Computed values

crystal & space group & case & functional & remark & result & measured \\
\hline
tetragonal Al6AuSr & P4/mmm, #123 & - & DFT-r2SCAN & - & electric field gradient Vzz at Sr 3.01 ×10²¹ V/m²; strontium electric field gradient (EFG) asymmetry parameter 0.00; Sr quadrupolar coupling constant CQ (absolute value) 22.2 MHz; Sr NQR frequency ν_NQR (highest line) 3.70 MHz & - \\
cubic Ca3Ni4Zn4 & I-43m, #217 & - & DFT-r2SCAN & - & unscreened plasma frequency 3.24 eV; root-mean-square Fermi velocity 3.00 ×10⁵ m/s; product of electrical resistivity ρ and carrier mean free path λ 16.8 ×10⁻¹⁶ Ω m² & - \\
orthorhombic PaTe5 & Cmcm, #63 & - & r2SCAN, intrinsic part, bands filled at 300 K & - & spin Hall conductivity σSH from the r2SCAN meta-GGA -248 ħ/e S/cm; r²SCAN intrinsic SHC for a spin current polarized along its flow direction 308 ħ/e S/cm & - \\
tetragonal Br2Ca2O2Zn & I4/mmm, #139 & - & r2SCAN with spin–orbit coupling & - & hole-band spin splitting 0.00 meV; valence-band spin-splitting coefficient α 0.00 eV Å; magnitude of the conduction-band spin splitting 0.00 meV; conduction-band spin-splitting coefficient α 0.00 eV Å & - \\
orthorhombic Mg5Zn6Zr & Cmmm, #65 & - & DFT-r2SCAN & - & average QTAIM charge of Mg 1.54 e; average QTAIM charge of Zr 1.12 e; average QTAIM charge of Zn -1.47 e & - \\
monoclinic Au2F8Mn & P2_1/c, #14 & - & r2SCAN+U & - & ΔE to next VB (same spin) 0.00 eV & - \\
I-copper tungsten selenide & - & - & r2SCAN and r2SCAN+rVV10 & signs depend on the cell's orientation & linear electrooptic coefficient r41 (electronic only) -3.87 pm/V; linear electrooptic coefficient r63 (electronic only) -2.91 pm/V & - \\
Ba8Zr3Sb4O24 & I4/mmm & - & MPB, on r2SCAN with the gap of HSE06 & - & min. pitch of two adjacent waveguides operating at 633 nm 1162 nm & - \\
Zn2Sn2As3N & C2 & O on As's site, site 2a at 0 0.73 0 & DFT-HSE06 & - & charge-state transition level (+/0) referenced to the VBM 0.28 eV; charge-state transition level (+/0) under the CBM 0.00 eV & - \\
Sc substituting for Ti at the C54-TiSi2(311)/Si(111) interface & - & incorporated dose: 1.3x10^14 at/cm2 & DFT-r2SCAN & an idealized interface; this method failed its lab check & Schottky barrier height change for electrons relative to the clean interface -0.06 eV & - \\
trigonal CrF6InSn & P3, #143 & two-dimensional crystal, 1 ML & HSEsol & - & computed bandgap 4.19 eV & - \\
GaTe/phosphorene heterobilayer & - & - & r2SCAN+rVV10 & - & Eb 15.5 meV/Å²; interlayer distance 3.63 Å; interface dipole potential step -0.131 eV & - \\
orthorhombic La4N2Te3 & Pnma, #62 & - & r2SCAN+rVV10 & - & vibrational free energy F_vib at T = 50 K 31 meV per atom; vibrational free energy F_vib at T = 100 K 26 meV per atom; vibrational free energy F_vib at T = 200 K 2 meV per atom; vibrational free energy F_vib at T = 298 K -31 meV per atom; vibrational free energy F_vib at T = 600 K -177 meV per atom; vibrational free energy F_vib at T = 1000 K -428 meV per atom & - \\
tetragonal Mg2TaTi & P4/mmm, #123 & - & SCAN+rVV10 & - & DOS within ~0.2 eV of EF 0.921 states/eV per atom; mean magnitude of the group velocity on the Fermi surface 3.256 10⁵ m/s; degree of spin polarisation around EF 3.28 %; max. atomic spin moment ms 1.068 Bohr magnetons & - \\
orthorhombic GeO4W & Pnna, #52 & - & DFT-PBEsol & - & electron effective mass m* 2.45 m0 & - \\
MgHg4S5 & I-4m2 & - & r2SCAN+rVV10 & - & shear modulus G 14 GPa; Young's modulus of elasticity 40 GPa & - \\
ScGe0.233Ga0.767 & Cmcm & random alloy & DFT-r2SCAN & - & cell volume per atom 19.7 Å³/atom & - \\
tetragonal BaCrO4 (barium chromate(VI)) & I4_1/a, #88 & -0.5% uniaxial strain parallel to [100] & DFT-r2SCAN & - & computed minimum vertical band gap 2.771 eV & unstrained BaCrO4 (Pnma): band gap 2.63 eV \\
trigonal LiTe2Ti & P-3m1, #164 & - & DFT-r2SCAN & - & volume-normalised absorption cross-section of a small spherical particle in water over 400–700 nm 9.8 μm²/μm³; volume-normalised absorption cross-section of a small spherical particle in water over 700–1350 nm 6.8 μm²/μm³ & - \\
tetragonal SnV2 & I4/mmm, #139 & (100) plane strained biaxially by -2% & DFT-HSE06 & - & DOS within ~0.2 eV of EF 0.409 states/eV per atom; mean magnitude of the group velocity on the Fermi surface 4.712 10⁵ m/s; E(ε) − E(0) 8.677 meV per atom; average in-plane stress (σxx + σyy)/2 (tensile > 0) -5.057 GPa & - \\
orthorhombic RuTh & Cmcm, #63 & - & PBEsol with spin–orbit coupling & - & a-axis plasma energy 4.2 eV; ωp (E ∥ b) 2.3 eV; ωp (E ∥ c) 4.2 eV & - \\
orthorhombic MnO5V2 & Cmcm, #63 & - & r2SCAN+U & - & E_hull 24 meV per atom; mass per unit volume 4.30 g/cc & - \\
tetragonal LaSbTe & I4/mmm, #139 & - & r2SCAN+rVV10 & - & electric field gradient Vzz at La 3.48 ×10²¹ V/m²; lanthanum electric field gradient (EFG) asymmetry parameter 0.00; La quadrupolar coupling constant CQ (absolute value) 17.3 MHz; La NQR frequency ν_NQR (highest line) 3.71 MHz; electric field gradient Vzz at Sb -47.4 ×10²¹ V/m²; antimony electric field gradient (EFG) asymmetry parameter 0.20 & - \\
rhombohedral Cu3STaTe3 & R3m, #160 & at T = 600 K & r2SCAN+rVV10 & - & cubic anharmonicity of the forces at classical thermal amplitudes as a percentage of the harmonic term 26; 4ph percentage of the scattering rate of heat-carrying modes 14; 100 × κC/(κP + κC) 3 & - \\
tetragonal As4CdSi2Zn & I-4, #82 & - & HLE16 & doubtful & ε∞ (isotropic average) 10.22; polarization-averaged long-wavelength refractive index 3.197 & - \\
orthorhombic La2Si3Zn & Fmmm, #69 & - & DFT-r2SCAN & - & elastic stiffness constant C44 71.1 GPa; elastic stiffness constant C55 69.8 GPa; elastic stiffness constant C66 70.4 GPa & - \\
monoclinic InLaSe3Zn & P2_1/m, #11 & - & r2SCAN+rVV10 & - & electron effective mass m* 0.56 m0 & - \\
monoclinic Cr2PaSe6 & C2/m, #12 & - & r2SCAN+rVV10 & - & net magnetization 0.30 T; DOS spin polarization at EF 29 % & - \\
a-La0.8Dy0.2O1.5 deposited on GaN & - & - & r2SCAN with hybrid band edges & a learned potential made the glass; 4f levels left out & valence band discontinuity (barrier for holes) -0.002 eV & - \\
hexagonal K3Bi (0001) on top of trigonal ZrS2 (0001) & - & - & r2SCAN+rVV10 with HSE06 band edges & - & valence-band offset (film minus the substrate) 1.31 eV & - \\
monoclinic F7NbSn & P2_1/m, #11 & - & r2SCAN+rVV10 & - & E_hull 0.0 meV per atom; E_coh per atom 4.92 eV atom⁻¹; mass per unit volume 4.81 g/cc; formation energy E_f calculated with spin–orbit coupling (SOC) -3.084 eV atom⁻¹ & - \\
monoclinic Mg2O8Ta2V & C2/c, #15 & at T = 300 K & r2SCAN+U & - & phononic part of the thermal conductivity 5.7 W/(m·K); lattice contribution to thermal conductivity in the isotopically pure limit 5.7 W/(m·K); lattice thermal conductivity including grain-boundary scattering (100 nm grains) 3.7 W/(m·K); lattice contribution to the thermal diffusivity 2.1 mm²/s; volumetric heat capacity at constant volume 2.75 MJ/(m³ K); heat-capacity-weighted anharmonic linewidth-to-frequency ratio in percent 1.5 & - \\